Calculated properties

## A15 Nb3Al (Pm-3n), dilute As solute
r²SCAN results
remark: it replaces Al; with a chemical potential of -1.05 eV for the replaced atom
solution enthalpy referenced to the pure solute element: -1.79 eV

## orthorhombic Sb2Se3 (Pnma), N on Se's site, site 4c at 0.37 0.25 0.55
HSE results
triple donor level (+3/+2) above E_v: 0.14 eV
triple donor level (+3/+2) below E_c: 1.30 eV
transition level (+2/-1) above E_v: 0.34 eV
transition level (+2/-1) below E_c: 1.10 eV

## Ba12SrAu5 (Immm, #71)
r²SCAN results
total spin magnetization with SOC: 0.88 μB per formula unit

## La3Pd (Pnma), (100) surface, 3.6 Å film
r²SCAN results
surface energy γ: 1.02 J/m²

## LaCoB5O10 (P21/c, #14)
HSE results
calculated direct band gap: 5.10 eV

## Li2YSbS4 (Imma)
r²SCAN results
calculated bandgap: 1.85 eV

## Cr2Ru3Ga (P4/mmm)
SevenNet-0 (machine-learned potential) results
remark: without LO-TO splitting
highest Γ-point phonon frequency: 289 cm⁻¹

## 4H-Ba0.5Sr0.5MnO3 (10-11), terminated by O (out of BaO3), with Sr beneath, from the bulk band edges
r2SCAN+U results
E_vac − E_VBM: 5.42 eV

## CaB2GeO6 (R-3, #148)
HSE06+BSE results
E_b (lowest direct exciton): 0.987 eV
lowest dipole-allowed exciton energy: 6.023 eV
n(589 nm) with excitonic effects: 1.860

## Y2Se3 (Fddd), Mn on Y's site, site 16g at 0.12 0.12 0.04
r2SCAN+rVV10 with HSE06 band edges results
spectral width of the emission at T = 300 K (e⁻ capture, initial q = 0): 0.38 eV

## TaMo2B4 (Immm)
r²SCAN results
450 nm reflectance: 52 %
550 nm reflectance: 64 %
633 nm reflectance: 71 %
650 nm reflectance: 72 %

## HfB12 (100) on an YSe (100) substrate
r2SCAN+rVV10 results
work of separation W_sep: 2.00 J/m²
shortest interatomic distance across the interface: 2.23 Å
ΔΦ (film relative to the substrate): 2.03 eV

## BaCrF4 (100) (I4/mcm, #140), terminated by 2 F, with BaCr beneath
r2SCAN+U results
F surface-atom displacement along the outward normal, referenced to the slab center: -0.18 Å

## Mn5CrO12 (C2/m, #12)
r2SCAN+U+rVV10 results
Curie point temperature: 121 K
mean-field critical temperature: 242 K
paramagnetic Curie temperature θ_p: 185 K
energy span of the magnon dispersion: 87 meV
spin-wave exchange stiffness D: 36 meV Å²
exchange stiffness constant: 1.3 pJ/m

## ZnAl2Te4 (100) on a monoclinic Ga2O3 (100) substrate
r2SCAN+rVV10 results
work of separation W_sep: 0.19 J/m²
shortest interatomic distance across the interface: 3.16 Å
interfacial dipole shift: -0.32 eV

## Ca4Zr4TiGe7O28 (P1, #1)
r²SCAN results
magnetization M: 0.00 μB per atom

## LiPrGe (P-62m)
r2SCAN + SOC results
remark: The undoped crystal's own electrons and holes change the coefficient by 10 μV/K or more up to 10²⁰ per cm³ at 300 K, up to 10²⁰ at 600 K and up to 10²¹ at 900 K, and the second set's often at heavier doping and lower temperature too. Those values, of which some even have their sign reversed, hang on the overlap, and on giving electrons and holes the same relaxation time. r2SCAN can close a real gap. In the DFT code and without spin-orbit coupling, HSE06 gives these bands no gap
undoped electrical conductivity over relaxation time at 300 K: 4.6 ×10¹⁸ per Ω m s
undoped electrical conductivity over relaxation time at 600 K: 9.9 ×10¹⁸ per Ω m s
undoped electrical conductivity over relaxation time at 900 K: 16 ×10¹⁸ per Ω m s

## PdIBr (P21/c, #14)
r2SCAN+rVV10 results
NN Pd–Br separation: 2.50 Å
NN Pd–I separation: 2.60 Å

## Lu3TaO7 (Pnma, #62)
r²SCAN results
average electron effective mass: 2.90 m0

## CaScCu2Si2 (P-3m1, #164)
GGA-PBEsol results
bulk modulus: 85 GPa

## RhGa2 (Pnma, #62)
r²SCAN results
ω_p: 4.63 eV
square root of the mean-square Fermi velocity: 8.39 ×10⁵ m/s
ρ_0 × λ: 19.6 ×10⁻¹⁶ Ω m²
ħω_p,min: 3.01 eV
maximum plasma frequency: 6.59 eV
ρλ product along the best axis: 9.67 ×10⁻¹⁶ Ω m²

## Hf3O3N2 (Cm, #8), aluminum dopant on a hafnium site (Al_Hf), site 2a at 0.73 0 0.88
r2SCAN with HSE06 band edges results
no. of unpaired electrons for defect charge 0: 1
no. of unpaired electrons for defect charge -1: 0.00

## MgAlBr6 (Fm-3m, #225)
MACE-MPA-0 (machine-learned potential) results
Hill-averaged shear modulus G_H: 3.79 GPa
Young's modulus (Voigt–Reuss–Hill average): 10.83 GPa
stiffness matrix element C11: 46.48 GPa
stiffness matrix element C12: 14.40 GPa
stiffness matrix element C44: 0.52 GPa
ν_H: 0.428

## ordered Cd0.2Zn0.8Se (R3m, #160), n-type carriers
r2SCAN + SOC results
peak thermoelectric power factor per relaxation time at 300 K: 1.4 ×10¹⁰ W/(m K² s)
peak thermoelectric power factor per relaxation time at 600 K: 3.7 ×10¹⁰ W/(m K² s)
peak thermoelectric power factor per relaxation time at 900 K: 6.7 ×10¹⁰ W/(m K² s)